Simulation summary

HSE06 gives ordered ZnS0.25Se0.25Te0.5 (#121) a unit cell volume of 401.8 Å³ and a number of atoms in the cell of 16. PBEsol gives Ag2CdSnSe2Te2 (C2) a unit cell volume (16 atoms) of 478.3 Å³. r2SCAN gives LaSn (#63) a unit cell volume of 258.8 Å³ and a number of atoms in the cell of 8. r²SCANh gives Tl2Cd27Be6S35 (#1) a unit cell volume of 1624 Å³ and a number of atoms in the cell of 70.